BaMn4B in Pnma; DFT-PBE (remark: another spin order may be lower); magnetic moment: 11.69 μB per formula unit
PbGe2Se2S in Ama2; r²SCAN+rVV10; magnetic moment: 0.00 μB per formula unit